Computed values

compound; symmetry; theory; remark; total spin moment per formula unit [μB]
Mg2CrMn2O8; Pmn21; DFT (r2SCAN); another spin order may be lower; 8.01
ScGe3; #63; r2SCAN+rVV10; -; 0.00
Ra2OsO6; #58; DFT (r2SCAN); -; 0.00
Ta3Ga2N; #213; r2SCAN+rVV10; -; 0.00
IrRh2Co9; #189; DFT (PBEsol); another spin order may be lower; 16.50
C6H23N3NiO7Te; #2; B3LYP; another spin order may be lower; 2.00
3R-AgNiO2; #166; DFT (PBEsol); doubtful: it relaxed to a cell whose proportions differ from the given one's by over 8%; 0.76
MgMn2HgTe4; #6; DFT (PBEsol); not the ground state; 9.97